Calculated properties

formula & symmetry & case & theory & median free path of the heat carriers [nm] & v_median of heat-carrying phonons [km/s] & median phonon scattering time for heat-carrying modes [ps] \\
\hline
TlSbTe2 & R-3m & at 300 K & r2SCAN+rVV10 & 8.4 & 1.6 & 5.4 \\
SrLaMnTaO₆ & Pc, monoclinic & evaluated at temperature T = 600 K & r2SCAN+U & 17 & 2.8 & 4.9 \\